First-principles data

Compound; Space group; Theory; Electron-phonon coupling strength calculated with r2SCAN at a hole concentration of 0.1 per atom; ω_log (r2SCAN, 0.1 holes/atom) [meV]; r2SCAN superconducting transition temperature from anisotropic theory with 0.1 holes per atom [K]; r2SCAN-calculated critical temperature for superconductivity at a hole doping level of 0.1 per atom [K]
Ga2SiTe; I-42d; r²SCAN; 0.39; 14.8; 0.4; 0.4
RbAgHfSe3; P21/m; r²SCAN; 0.28; 9.9; 0.0; 0.0